Computed values

compound; symmetry; case; method; phonon frequency below which 50% of the heat is carried [1/cm]; phonon frequency below which 90% of the heat is carried [1/cm]
monoclinic GeP; -; temperature: 600 K; r²SCAN+rVV10; 71; 140
ordered Mg0.5Cd0.25Zn0.25O; #121; temperature: 300 K; r2SCAN; 67; 239
spinel MgGa2O4; #227; temperature: 300 K; r2SCAN; 64; 155
Sr2DyRuO6; P21/c; at 300 K; r2SCAN; 60; 165
SrMn2F6; #162; temperature: 300 K; r²SCAN+U; 49; 142
ordered W0.75Mo0.25Te1.5Se0.5; #187; temperature: 600 K; r²SCAN+rVV10; 54; 94
chalcopyrite CdGeP2; #122; temperature: 300 K; r2SCAN; 38; 84
ordered GeSe0.5S0.5; #11; temperature: 600 K; r²SCAN+rVV10; 52; 111
Ta2Pt3S8; #55; temperature: 300 K; r2SCAN; 51; 123
SrFeP2O7; #14; temperature: 600 K; r²SCAN+U; 54; 169
NiAu2GeO4; #10; temperature: 300 K; r²SCAN+U; 68; 217
CaGd2O4; #227; temperature: 300 K; r2SCAN; 44; 99
colquiriite-type LiSrAlF6; -; temperature: 300 K; r2SCAN; 49; 130
B-Nb2O5; #15; temperature: 300 K; r2SCAN; 73; 259
NiMnCr2O6; #146; temperature: 300 K; r²SCAN+U; 92; 195
ordered Sr0.5Ca0.5ZnF4; #82; temperature: 300 K; r2SCAN; 44; 184